DFT results

Mg$_4$Bi$_2$O (#139)
functional: DFT (LDA)
energy of formation: -0.98 eV/atom

amorphous Ge39Te61
functional: r²SCAN+rVV10
remark: a learned potential made the glass
density: 5.52 g/cm³